Computed values

Formula, Symmetry, Functional, Remark, Result
NiB, Pnma, PET-OMAD-S (machine-learned potential), -, conventional cell volume 62.84 Å³; number of formula units Z 4
SrBiSbO₆, P312, PBEsol, -, conventional cell volume 137.6 Å³; number of formula units Z 1; volume per atom 15.28 Å³
Zn₂As₃I, C2/c, PBE, -, conventional cell volume (Z = 4) 584.3 Å³
CoP₂, P2₁/c, PBEsol, -, conventional cell volume (Z = 4) 151.7 Å³
LiCu3S8, R-3, r2SCAN, -, conventional cell volume (hexagonal axes) 592.2 Å³; number of atoms in the cell 36
KLaTi₂O₆, Amm2, SevenNet-l3i5 (machine-learned potential), -, conventional cell volume 246.4 Å³; number of atoms in the cell 20
PtNiGe₂, Pmc2₁, vdW-DF-cx, -, conventional cell volume (8 atoms) 120.0 Å³; volume per atom 15.00 Å³
Ga₃BP₄, Amm2, PET-OMat-S (machine-learned potential), -, conventional cell volume 293.7 Å³; number of atoms in the cell 16; volume per atom 18.36 Å³
fcc Co, -, SevenNet-0 (machine-learned potential), -, conventional cell volume (4 atoms) 43.70 Å³; volume per atom 10.93 Å³
TiRuO4, P-421m, r2SCAN, -, conventional cell volume (12 atoms) 125.7 Å³
BeS, P4₂/mnm, PET-MAD-S 1.6 (machine-learned potential), -, conventional cell volume (Z = 4) 120.2 Å³
Ga₂Se, Pc, r²SCAN+rVV10, -, conventional cell volume 1671 Å³; number of atoms in the cell 72
BeGaReO6, P1, r²SCAN+rVV10, -, conventional cell volume (18 atoms) 255.1 Å³
LiGaS₂, R3m, SevenNet-0 (machine-learned potential), -, "conventional cell volume (hexagonal axes, 12 atoms) 248.8 Å³"
Mo₄SSe₅Te₂, Pm, PET-OMAD-S+D3(BJ) (machine-learned potential), -, conventional cell volume 232.2 Å³; number of formula units Z 1
CdPb4Se3Te2, Cm, BEEF-vdW, -, conventional cell volume 633.9 Å³; number of formula units Z 2
KAgMgSnO₄, P2₁/m, r2SCAN, -, conventional cell volume (16 atoms) 213.9 Å³
delafossite PdRhO₂, -, r²SCAN+rVV10, -, "conventional cell volume (hexagonal axes, 12 atoms) 142.8 Å³; volume per atom 11.90 Å³"
KPbF3, Cmc21, PBE0, -, conventional cell volume (20 atoms) 390.4 Å³
TaWMo₂, P2/m, PET-OMAD-S (machine-learned potential), -, conventional cell volume (4 atoms) 63.73 Å³; volume per atom 15.93 Å³
hexagonal TaSi₂, -, HISS+SOC, -, conventional cell volume 127.9 Å³; number of atoms in the cell 9; volume per atom 14.21 Å³
Pt₂CuGa, P4/mmm, PET-OMat-S (machine-learned potential), -, conventional cell volume (Z = 1) 57.46 Å³
NbPtGe, P6₃mc, PET-OMAD-S (machine-learned potential), -, conventional cell volume 96.30 Å³; number of atoms in the cell 6; volume per atom 16.05 Å³
PtAg₅, Cmmm, HSE06, -, conventional cell volume 205.6 Å³; number of atoms in the cell 12
SrZnSi₃, I4mm, r2SCAN, -, conventional cell volume (10 atoms) 193.4 Å³; volume per atom 19.34 Å³
ordered RuSe₁.₅Te₀.₅, P3m1, PBE+D3(BJ), -, conventional cell volume (6 atoms) 123.6 Å³; volume per atom 20.60 Å³
Ta₂PtSe₇, C2/m, r²SCAN+rVV10, -, conventional cell volume (Z = 4) 895.6 Å³; volume per atom 22.39 Å³
La2FeCrO6, P21/c, r2SCAN, -, conventional cell volume 239.0 Å³; number of formula units Z 2
Ni5Al, Pmmn, MEAM (force field), doubtful: it relaxed to a cell whose proportions differ from the given one's by over 8%, conventional cell volume (Z = 2) 134.9 Å³
NbP, I4₁md, PET-MAD-S 1.6 (machine-learned potential), -, conventional cell volume 127.9 Å³; number of formula units Z 4
AuO₂, Cmcm, PBE+D3(BJ), doubtful, conventional cell volume 167.0 Å³; number of formula units Z 4
LaPtBN, P4/nmm, PBEsol, -, conventional cell volume 113.1 Å³; number of formula units Z 2